* Cd2Zn3S2Se3 (Imm2): TASK calculated E_g 2.46 eV
* Mg3Sc4N6 (No. 166): DFT-HSE06 calculated E_g 2.01 eV
* fluorite-type UN2: DFT-r2SCAN nearest-neighbour bond length d(U–N) 2.28 angstrom
* Tl2SiSe3 (No. 2), positive charge carriers (holes): HSE06 + SOC maximum S²σ/τ at 300 K 10 ×10¹⁰ W/(m K² s), maximum S²σ/τ at 600 K 27 ×10¹⁰ W/(m K² s), maximum S²σ/τ at 900 K 41 ×10¹⁰ W/(m K² s)